{"formula": "ScAlO₃ perovskite", "sg": "No. 62", "xc": "MACE-MPA-0 (machine-learned potential)", "unit cell volume (Z = 4) [Å³]": 190.9}
{"formula": "KAgBr2", "sg": "P-3m1", "xc": "GGA-PBEsol", "conventional cell volume (4 atoms) [Å³]": 112.5}
{"formula": "Au₂GeSe₃", "sg": "No. 36", "xc": "GGA-PBEsol", "conventional cell volume [Å³]": 607.7, "number of atoms in the cell": 24}
{"formula": "Hf₄C₂N", "sg": "No. 12", "xc": "r²SCAN", "unit cell volume (14 atoms) [Å³]": 194.2, "volume per atom [Å³]": 13.87}
{"formula": "Sc₂MgZr₃", "sg": "No. 63", "xc": "r²SCAN", "volume of the unit cell (Z = 4) [Å³]": 567.1, "volume per atom [Å³]": 23.63}
{"formula": "K₂PdS₂", "sg": "No. 71", "xc": "HSE", "cell volume V (10 atoms) [Å³]": 243.8}
{"formula": "Li₇Ag₂N₃", "sg": "No. 166", "xc": "PET-MAD-S 1.6 (machine-learned potential)", "unit cell volume (hexagonal axes, 36 atoms) [Å³]": 416.8, "volume per atom [Å³]": 11.58}
{"formula": "simple cubic Bi", "sg": "No. 221", "xc": "WC", "unit cell volume [Å³]": 33.44, "number of atoms in the cell": 1}
{"formula": "Sr₉Tl₄H", "sg": "No. 87", "xc": "r²SCAN", "unit cell volume [Å³]": 1012, "number of formula units Z": 2, "volume per atom [Å³]": 36.16}
{"formula": "PtAgCuZn", "sg": "No. 25", "xc": "GGA-PBEsol", "cell volume V (Z = 1) [Å³]": 56.65}
{"formula": "Ti₂FeCo", "sg": "No. 123", "xc": "PET-OMat-S (machine-learned potential)", "unit cell volume [Å³]": 52.18, "number of atoms in the cell": 4}
{"formula": "Ge₂TeSe", "sg": "No. 166", "xc": "r2SCANh", "unit-cell volume (hexagonal axes) [Å³]": 291.1, "number of formula units Z": 3}